Calculated properties

* DyLuCu2O4 (P-3m1), (10-10) surface: HSE06, as a correction to r²SCAN+rVV10 (remark: 4f levels left out) surface ionisation energy by HSE06 5.77 eV, surface electron affinity by HSE06 1.83 eV